Calculated properties

GGA-PBEsol gives MgZn₂SeTe₂ (P3m1, No. 156) a volume of the conventional unit cell (6 atoms) of 165.2 Å³ and a volume per atom of 27.53 Å³.